crystal & space group & theory & result \\
\hline
InMg$_{2}$NaSe$_{4}$ & I$\bar{4}$2m, #121 & hybrid DFT (HSE06) & conventional cell volume (16 atoms) 454.5 Å³ \\
K$_{3}$Ba$_{70}$B$_{24}$O$_{72}$P$_{23}$ & C2/m, #12 & DFT (r2SCAN) & conventional cell volume (384 atoms) 8678 Å³ \\